First-principles data

PBEsol run on Al6Nb (space group C2/m), +0.8% uniaxial strain along [001] finished: volume = 16.4 Å³ per atom
rigid-ion Morse (force field) run on Ti2ZrGeO8(010) surface (space group Cmm2), 9.9 Å film finished: surface energy γ = 1.88 J/m2
HSE06 run on CuMn3Ba2As3Te (space group P4/nmm) finished: calculated E_gap = 0.89 eV
derived from HSE06, and from the study of a defect (r2SCAN, against HSE06's band edges, with one trapped carrier's self-interaction removed) run on Zn17Rb12GeS24 (space group C2), point defect Li_{Zn} finished: ΔE between dopant acceptor level E_A and nearest band edge = 1.30 eV
r²SCAN run on MnScSi (space group P4/nmm) (remark: metallic, and in good metals electrons carry most of the heat) finished: bulk modulus divided by modulus of rigidity = 1.42, longitudinal elastic wave velocity (v_l) = 6.57 km/s, transverse wave speed c_T = 3.96 km/s, mean sound speed = 4.38 km/s, θ_Debye = 510 K, lower limit of lattice thermal conductivity = 1.2 W m⁻¹ K⁻¹
r2SCAN+U+rVV10 run on NiO2 (space group R-3m) finished: Δa/a_0 in percent at a ΔV/V_0 of 1% = 0.05, % change in c per 1% change in cell volume = 0.89
r2SCAN+rVV10 run on Ag2BaNa2Sb2 (space group R-3m) finished: energy above the convex hull = 5 meV atom⁻¹, atomization energy per atom = 2.98 eV/atom, volumetric mass density = 5.57 g cm⁻³, ΔH_f (incl. SOC) = -0.630 eV/atom
r²SCAN run on Sr3AlO (space group Pm-3m) finished: volumetric mass density = 3.67 g cm⁻³, decomposition energy (negative if stable) = 20 meV atom⁻¹, atomization energy per atom = 3.64 eV/atom, density of states at the Fermi level = 0.38 per eV per atom
r2SCAN with HSE06 band edges run on BaGe2O5 (space group Cmce), point defect K_{Ba} (remark: further charges may be stable) finished: 300 K emission peak width (FWHM) for capture of a CBM electron by the 0 charge state = 0.70 eV
r²SCAN run on LaMg3P3 (space group P63/mmc) finished: m_h* (ab plane) = 1.2 m0, effective hole mass along the crystallographic c axis = 3.0 m0
r²SCAN run on Nb3CoS6(10-10) surface (space group P6_322), outermost layer Nb2S4, subsurface CoNb2S4 and, on the other side, outermost layer CoNb2S4, subsurface CoNb2S4 finished: averaged surface energy E_surf = 1.47 J/m2, tensile surface stress averaged over both faces and all in-plane directions = -0.2 N/m
r2SCAN+U run on CoSrSbO5 (space group C2/c) (remark: has imaginary modes) finished: most negative phonon frequency = -10 1/cm, phonon cut-off frequency ν_max = 811 1/cm
r2SCAN+U run on MoWMg2O6 (space group P2_1/c) finished: electron band mass = 1.60 m0
r²SCAN run on WTiN3 (space group R-3), no spin finished: volumetric mass density = 8.50 g cm⁻³, atomization energy per atom = 6.32 eV/atom, density of states at the Fermi level = 0.509 per eV per atom
r²SCAN run on Mo3Te4 (space group R-3) finished: a-axis thermal pressure coefficient at 300 K = 1.1 MPa/K, temperature derivative of thermal pressure in the b direction at 300 K = 1.1 MPa/K, ∂P_c/∂T at constant strain at 300 K = 0.66 MPa/K
PBEsol run on Mg4SeTe3 (space group I-42m) finished: min. optical phonon freq. at Γ (imag. as negative) = 54.59 1/cm, average high-frequency dielectric constant = 5.460, isotropically averaged refractive index n(λ → ∞) = 2.337, birefringence (n_e − n_o) = 0.004
PBEsol run on AlMnF5 (space group Immm), +2.4% biaxial strain in the (100) plane, other dimensions held finished: min. optical phonon freq. at Γ (imag. as negative) = 86.82 1/cm
r²SCAN run on FeZn3 (space group R-3m) finished: total magnetic moment per atom = 0.12 μB/atom
r2SCAN+U run on ε-FeO2H finished: spontaneous polarization = 27.6 μC/cm², upper bound on the polarization switching barrier = 30.5 meV atom⁻¹, upper bound on the polar well depth = 30.5 meV atom⁻¹, ideal polarisation reversal field (upper limit) = 32.9 MV/cm, energy difference ΔE (non-polar reference minus polar structure) = 30.5 meV atom⁻¹
r2SCAN+U run on WZn2CuO6 (space group P1) finished: total magnetic moment per atom = 0.00 μB/atom
HSE06 run on PaGaTe (space group I4/mmm) finished: calculated E_gap = 0.00 eV
r2SCAN + SOC run on Be2SnGeAs4 (space group I-4), holes (remark: The undoped crystal's own electrons and holes change the coefficient by 10 μV/K or more up to 10¹⁸ per cm³ at 900 K, and the second set's often at heavier doping and lower temperature too. Those values hang on the gap, and on giving electrons and holes the same relaxation time. r2SCAN usually makes a gap too narrow. HSE06 gives these bands a gap of 1.19 eV) finished: S at carrier concentration 1e+18 cm⁻³ and T = 900 K = 483 μV/K, S at carrier concentration 1e+19 cm⁻³ and T = 900 K = 410 μV/K, S at carrier concentration 1e+20 cm⁻³ and T = 900 K = 230 μV/K, S at carrier concentration 1e+21 cm⁻³ and T = 900 K = 98 μV/K
r2SCAN + SOC run on TiSiO4 (space group F-43m) finished: energy separation of the spin-split valence bands = 0.00 meV, spin splitting Δ_CB = 0.00 meV
r²SCAN run on PdLi2F6 (space group P4_2/mnm) finished: mean longitudinal optical phonon energy = 62 meV